## tetragonal Ga2TeSe2 (I41md, No. 109)
r²SCAN+rVV10 and r²SCAN results
mean longitudinal polar phonon: 25 meV

## Zn2Ga3Al7 (P2/m)
r²SCAN results
electrons per atom (filled shells, Al 3p): 2.1
band centre from the Fermi level (filled shells, Al 3p): -4.44 eV

## Nb3Te (Pm-3n), neutral Nb vacancy, Nb-rich
r²SCAN results
defect formation energy: 1.84 eV

## tetragonal Rb2TiBr5Cl (I4mm, No. 107)
r²SCAN+SOC results
valence spin splitting: 0.00 meV
conduction spin splitting: 0.00 meV